Within r2SCAN+rVV10 with HSE06 band edges, an In-on-Bi antisite in BiIn2GaS6 (bismuth indium gallium sulfide) in #11 (in the growth that favours it most) (remark: further charges may be stable) is found to have a formation energy with the Fermi level at midgap of 0.74 eV. A C-on-Sb substitution in CaCuSb (calcium copper antimonide) in #194 (in the growth that favours it most) was studied in r2SCAN with HSE06 band edges, where its formation energy with the Fermi level at midgap equals 2.61 eV. Within r2SCAN+rVV10 with HSE06 band edges, a Cd-on-Zn antisite in ordered Cd0.25Zn0.75Se in #38 (site 2a at 0 0 0.5, in the growth that favours it most) is found to have a formation energy with the Fermi level at midgap of -0.05 eV. A F-on-O substitution in AgCd2AlO4 (silver cadmium aluminum oxide) in #121 (in equilibrium with the phases into which the crystal would decompose) was studied in r2SCAN with HSE06 band edges, where its formation energy with the Fermi level at midgap equals 0.02 eV.